Calculations on In₃AlO₆ (indium aluminum oxide) [P6̄m2, hexagonal] (+0.8% uniaxial strain along [11-20]) with HSE06 yield a computed E_g of 2.77 eV.